Simulation summary

Within r2SCAN+rVV10 with independent particles and HSE06's gap, KCdAs in P63/mmc is found to have a polarization anisotropy of the absorption onset of 1.51 eV, an ε∞ (IPA) of 10.64, a photovoltaic efficiency limit for an absorber thickness of 500 nm of 16.7 % and an α at λ = 589 nm of 13.02 per μm.

Within r2SCAN with independent particles and HSE06's gap, CuAu-ordered GaAlAs2 in P-4m2 is found to have a polarization anisotropy of the absorption onset of 0.04 eV, an ε∞ (IPA) of 9.20, a photovoltaic efficiency limit for an absorber thickness of 500 nm of 21.5 % and an α at λ = 589 nm of 2.42 per μm.